compound  space group  case  theory  result
ZnMnS2 (zinc manganese sulfide)  Pna21  -  r²SCAN  total magnetic moment per atom 0.00 μB per atom
Sc3AlN (scandium aluminum nitride)  Pm-3m  -  GGA-PBEsol  formation energy from the elements -1.16 eV atom⁻¹
Rb2PaTaSe6 (rubidium protactinium tantalum selenide)  R3m  NM calculation  r²SCAN+rVV10  atomic volume 29.5 Å^3/atom
GaAl2P3 (gallium aluminum phosphide)  I-4m2  lattice fixed to that of GaAl2As3  HSE06@PBE  calculated direct gap Eg,dir 2.352 eV
potassium tetrabromogallate (KGaBr4)  I41/a  -  r²SCAN+rVV10  total magnetic moment per atom 0.00 μB per atom
NaCrO4 (sodium chromium oxide)  Cmcm  -  r²SCAN  formation energy from the elements -1.55 eV atom⁻¹
Ca3Y5Ni4Si8  Pm  -  r²SCAN  formation energy from the elements -0.77 eV atom⁻¹
intermetallic MoRuRhAl  P4mm  lattice fixed to that of NbRuRhAl  r²SCAN  electronic density of states near the Fermi level (within about 0.2 eV) 0.773 states/eV per atom; mean Fermi velocity ⟨vF⟩ 3.647 10⁵ m/s; intraband plasma frequency ωp (isotropic average) 4.920 eV; intraband plasma frequency ωp (E ∥ ab) 5.356 eV; c-axis Drude plasma frequency 3.906 eV; mean ρ0 × λ over crystal directions 9.106 10⁻¹⁶ Ω m²